| formula | space group | functional | result |
|---|---|---|---|
| Ni9O14 | P-1 | r²SCAN+U | unit cell volume 212.1 Å³; number of formula units Z 1 |
| SnSi5C6 | Pmm2 | PET-OMAD-S (machine-learned potential) | unit cell volume (12 atoms) 133.7 Å³; volume per atom 11.14 Å³ |
| Li2Ni3NbO8 | P63mc | SevenNet-l3i5 (machine-learned potential) | unit cell volume 289.4 Å³; number of formula units Z 2 |
| Zn4OS3 | Pmn21 | r2SCAN | unit cell volume 277.2 Å³; number of formula units Z 2; volume per atom 17.32 Å³ |
| MgHgTe2 | Pmn21 | PBEsol | unit cell volume (8 atoms) 271.4 Å³ |
| MgAl3 | Cmmm | MEAM (force field) | unit cell volume 145.3 Å³; number of formula units Z 2; volume per atom 18.16 Å³ |
| V2MoCr | Cmmm | vdW-DF2 | unit cell volume 113.3 Å³; number of atoms in the cell 8 |
| Cr4CP3 | C2 | PET-MAD-S 1.6 (machine-learned potential) | unit cell volume 358.7 Å³; number of atoms in the cell 32 |
| Ag5Cu3 | P2/m | HSE03 | unit cell volume 125.3 Å³; number of atoms in the cell 8 |
| NiZnAl4 | I4/mcm | r2SCAN | unit cell volume (24 atoms) 361.0 Å³ |
| PbB2ZrO6 | R-3 | PET-OMAD-S (machine-learned potential) | unit cell volume (hexagonal axes) 368.9 Å³; number of atoms in the cell 30 |
| In3Al2P2Sb3 | R3m | PBEsol | unit cell volume (hexagonal axes) 857.6 Å³; number of formula units Z 3 |
| Ni3Al | Fm-3m | OFR2 | unit cell volume 175.2 Å³; number of formula units Z 4 |
| NaPH2 | Imm2 | r2SCAN | unit cell volume (8 atoms) 122.1 Å³; volume per atom 15.26 Å³ |
| MnFe2N3 | Imm2 | r2SCAN | unit cell volume (12 atoms) 130.1 Å³; volume per atom 10.84 Å³ |
| MnIr2Al4 | R-3m | HSE12s | unit cell volume (hexagonal axes) 316.1 Å³; number of formula units Z 3; volume per atom 15.05 Å³ |